Crystal, Symmetry, Functional, Result
HfSHBr, R3m, optB88-vdW, "cell volume V (hexagonal axes, Z = 3) 214.1 Å³"
ZrNiCuSi2, I-4m2, SevenNet-0 (machine-learned potential), unit cell volume (10 atoms) 142.3 Å³
HfZr2O, Pnna, r2SCAN+rVV10, unit cell volume 282.2 Å³; number of atoms in the cell 16; volume per atom 17.64 Å³
Rb2PtSbAs, Pnma, DFT (r2SCAN), unit cell volume (20 atoms) 730.8 Å³
Sc2MnS, Cmcm, DFT (r2SCAN), unit cell volume 283.4 Å³; number of atoms in the cell 16
LaNdRh4Pt6, Immm, DFT (r2SCAN), conventional cell volume (Z = 2) 431.0 Å³
La2ScAl3, P63/mmc, DFT (r2SCAN), unit cell volume 293.2 Å³; number of atoms in the cell 12
Ba2ZrTiO6, P4/mmm, MACE-MPA-0 (machine-learned potential), unit-cell volume 142.4 Å³; number of formula units Z 1
Ba2SnTiO6, P4/mmm, DFT (PBE), unit cell volume 139.1 Å³; number of atoms in the cell 10
Ag2SiTe3, Cmc21, DFT (r2SCAN), unit-cell volume 731.8 Å³; number of atoms in the cell 24
ZnGeN2, R3m, PET-OMAD-S (machine-learned potential), "unit cell volume (hexagonal axes, Z = 3) 138.0 Å³; volume per atom 11.50 Å³"
ZrAgGa, P63/mmc, optB88-vdW, volume of the conventional unit cell (6 atoms) 110.6 Å³